First-principles data

r2SCAN meta-GGA run on MoRb2Se4 (Pnma, orthorhombic) finished: high-frequency dielectric constant ε∞ (r2SCAN) = 5.25